formula	space group	functional	self-consistent r2SCAN anisotropy field [T]	hardness parameter κ from self-consistent r2SCAN calculations	theoretical limit of the maximum energy product (self-consistent r2SCAN) [kJ/m³]	r²SCAN-calculated μ_0M_s [T]
Fe2Ni2N	P4/mmm	r2SCAN	2.4	0.90	445	1.50